DFT results

Formula; Symmetry; System; Functional; Result; observed
cubic Cr2Y2O7; No. 227; -; DFT-r2SCAN; "density 5.34 g/cc; energy relative to the most stable decomposition products 40 meV per atom; cohesive energy Ec 6.16 eV/atom"; -
rhombohedral AgY2KS4; No. 160; -; DFT-r2SCAN; net magnetization 0.00 μ_B/atom; -
NaLiMoO4; Imma; -; DFT-r2SCAN; volume 12.1 Å³ per atom; -
zinc-blende cadmium oxide; -; neutral Cd vacancy, 32-atom cell; r2SCANh; "theoretical maximum gap around the Fermi energy 0.422 eV; theoretical energy gap between occupied and unoccupied states 0.000 eV; M_tot per cell 2 μB; maximum local spin moment 0.348 μB"; undoped CdO (Fm-3m): optical gap = 2.3 eV
tetragonal HgRaPo2; No. 140; -; r2SCAN+rVV10; net magnetization 0.00 μ_B/atom; -
cubic CdOsSrH6; No. 216; -; DFT-HSE06; theoretical lowest direct bandgap 3.99 eV; -
defect chalcopyrite Al2CdTe4; No. 82; -; DFT-r2SCAN; "density 4.86 g/cc; energy relative to the most stable decomposition products -22 meV per atom; cohesive energy Ec 3.06 eV/atom"; density = 5.1 g/cm³ (defect chalcopyrite, structure uncertain)
tetragonal TiSiC2; No. 115; -1% biaxial strain in the (110) plane; DFT-HSE06; theoretical band gap 1.03 eV; -
cubic Pt3Zr3Sb4; No. 220; -; DFT-r2SCAN; net magnetization 0.00 μ_B/atom; -
rhombohedral ScKSeS; No. 166; -; r2SCAN+rVV10; "phonon-renormalised electron mass (Fröhlich polaron) 1.139 m0; Fröhlich polaron coupling constant αe of conduction-band electrons 1.83; Fröhlich polaron binding energy for electrons 70.4 meV; hole Fröhlich coupling constant α 1.76; Eb of the large hole polaron 66.3 meV; total (electronic + ionic) dielectric constant used for polaron modeling 13.1"; -
monoclinic Ru2O5; No. 15; -; DFT-HSE06; theoretical band gap 1.10 eV; -
SrI2; Fm-3m; -; r2SCANh; net magnetization 0.00 μ_B/atom; -